Calculated properties

With r2SCAN, we obtain for orthorhombic HfScAgS4 in Imma an isochoric heat capacity (50 K) of 44.8 J/(mol K), an isochoric heat capacity (100 K) of 94.5 J/(mol K), an isochoric heat capacity (200 K) of 143.5 J/(mol K), an isochoric heat capacity (298 K) of 158.9 J/(mol K), an isochoric heat capacity (600 K) of 170.8 J/(mol K) and an isochoric heat capacity (1000 K) of 172.9 J/(mol K). Calculations on monoclinic Pd3NiSi4 in P2_1/m with r2SCAN yield an isochoric heat capacity (50 K) of 37.6 J/(mol K), an isochoric heat capacity (100 K) of 99.2 J/(mol K), an isochoric heat capacity (200 K) of 160.0 J/(mol K), an isochoric heat capacity (298 K) of 180.0 J/(mol K), an isochoric heat capacity (600 K) of 194.4 J/(mol K) and an isochoric heat capacity (1000 K) of 197.6 J/(mol K). With r²SCAN+rVV10, we obtain for monoclinic CH5ClNO3PZn in P2_1/c an isochoric heat capacity (50 K) of 38 J/(mol K), an isochoric heat capacity (100 K) of 78 J/(mol K), an isochoric heat capacity (200 K) of 127 J/(mol K), an isochoric heat capacity (298 K) of 159 J/(mol K), an isochoric heat capacity (600 K) of 222 J/(mol K) and an isochoric heat capacity (1000 K) of 264 J/(mol K). Calculations on rhombohedral AlSiP in R3m with r2SCAN yield an isochoric heat capacity (50 K) of 7.5 J/(mol K), an isochoric heat capacity (100 K) of 23.7 J/(mol K), an isochoric heat capacity (200 K) of 48.9 J/(mol K), an isochoric heat capacity (298 K) of 60.6 J/(mol K), an isochoric heat capacity (600 K) of 70.8 J/(mol K) and an isochoric heat capacity (1000 K) of 73.2 J/(mol K). Calculations on MgHgS2 in Pmc21 with r2SCAN yield an isochoric heat capacity (50 K) of 30.8 J/(mol K), an isochoric heat capacity (100 K) of 54.8 J/(mol K), an isochoric heat capacity (200 K) of 81.6 J/(mol K), an isochoric heat capacity (298 K) of 90.8 J/(mol K), an isochoric heat capacity (600 K) of 97.2 J/(mol K) and an isochoric heat capacity (1000 K) of 98.8 J/(mol K). Calculations on Co2CrGa in Fm-3m with r2SCAN yield an isochoric heat capacity (50 K) of 14.0 J/(mol K), an isochoric heat capacity (100 K) of 49.6 J/(mol K), an isochoric heat capacity (200 K) of 81.6 J/(mol K), an isochoric heat capacity (298 K) of 91.2 J/(mol K), an isochoric heat capacity (600 K) of 97.6 J/(mol K) and an isochoric heat capacity (1000 K) of 98.8 J/(mol K). Calculations on monoclinic BiMn3B4O12 in C2 with r²SCAN+U yield an isochoric heat capacity (50 K) of 42 J/(mol K), an isochoric heat capacity (100 K) of 124 J/(mol K), an isochoric heat capacity (200 K) of 244 J/(mol K), an isochoric heat capacity (298 K) of 318 J/(mol K), an isochoric heat capacity (600 K) of 424 J/(mol K) and an isochoric heat capacity (1000 K) of 468 J/(mol K). Calculations on orthorhombic AgSr2F6 in Cmce with r2SCAN yield an isochoric heat capacity (50 K) of 47.7 J/(mol K), an isochoric heat capacity (100 K) of 114.3 J/(mol K), an isochoric heat capacity (200 K) of 180.0 J/(mol K), an isochoric heat capacity (298 K) of 201.6 J/(mol K), an isochoric heat capacity (600 K) of 218.7 J/(mol K) and an isochoric heat capacity (1000 K) of 222.3 J/(mol K).